BiPtAlSe4 (P21/m) was studied in r2SCAN+rVV10, where its total magnetic moment equals 0.00 μB per formula unit.